First-principles data

| Compound | Space group | Method | Result |
|---|---|---|---|
| Ca2MnVO6 | P-1 | r²SCAN+U | volume dependence of the magnetic moment, ∂ln m/∂ln V 0.32; bulk modulus (K) 161 GPa |
| Zr3VTe8 | C2/m | r²SCAN with spin–orbit coupling | local orbital moment on V for spin quantisation along the a axis -0.029 μB |